First-principles data

DFT (r2SCAN) gives triclinic barium chromium plutonium nitride (BaCrPuN4) [P-1] an effective hole mass at 10 degrees from the direction perpendicular to the a–c plane of 2.9 mₑ, a hole mass along an axis tilted 19° from [10−1] of 6.1 mₑ and a mh at 20° to [100] of 7.4 mₑ.
DFT (r2SCAN) predicts that monoclinic lithium scandium zirconium sulfide (Li2Sc2ZrS6) [C2/m] has a hole eff. mass (b direction) of 0.62 mₑ, an effective mass of holes in the a direction of 0.63 mₑ and a hole effective mass perpendicular to the ab plane of 1.3 mₑ.
r²SCAN+rVV10 gives PbAm3I8 [P3m1] a mh (∥ ab) of 2.2 mₑ.
r²SCAN+U predicts that monoclinic nickel manganese oxide (NiMn4O8) [C2/m] has a hole effective mass at 22° from the c* axis of 1.1 mₑ, a mh* along [10−1] of 4.3 mₑ and a hole eff. mass (b direction) of 5.4 mₑ.
r²SCAN+U gives monoclinic calcium lanthanum vanadium oxide (CaLa2VO6) [P21/c] a hole eff. mass (b direction) of 4.0 mₑ, a hole mass along an axis tilted 22° from [101] of 5.8 mₑ and a hole mass along an axis tilted 13° from [10−1] of 31 mₑ.
r²SCAN+rVV10 predicts that orthorhombic silver scandium uranium selenide (AgScUSe4) [Imma] has a hole eff. mass (b direction) of 0.81 mₑ, a hole effective mass along c of 3.7 mₑ and an effective mass of holes in the a direction of 7.2 mₑ.
r²SCAN+rVV10 predicts that monoclinic cesium rubidium silver arsenide (CsRbAgAs) [P21/m] has a mh at 6° to [100] of 1.6 mₑ, a hole eff. mass (b direction) of 3.7 mₑ and a hole effective mass at 6° from the c* axis of 4.0 mₑ.
r²SCAN+rVV10 gives trigonal cesium cerium yttrium selenide (Cs2CeYSe4) [P-3m1] a mh (∥ ab) of 26 mₑ.